First-principles data

Task: estimate the r2SCAN meta-GGA result for PtAuZn2 in I4/mmm.
Answer: ρλ figure of merit along the worst transport axis 11.5 ×10⁻¹⁶ Ω m²

Task: estimate the r2SCAN meta-GGA result for Ru2Si in I4/mmm.
Answer: mean atomic volume 12.8 Å^3/atom

Task: estimate the r2SCAN meta-GGA result for Ca4SiAs in P4/mmm.
Answer: formation energy per atom -0.84 eV per atom

Task: estimate the r2SCAN meta-GGA result for Zr4Fe4Ge7 in I4/mmm.
Answer: electron occupation of the 4d subshell per zirconium atom 3.2, Zr 4d-band center vs. E_F (occupied states) -2.38 eV, electron occupation of the 3d subshell per iron atom 6.8, Fe 3d-band center vs. E_F (occupied states) -2.53 eV, electron occupation of the 4s subshell per germanium atom 1.4 and Ge 4s-band center vs. E_F (occupied states) -9.16 eV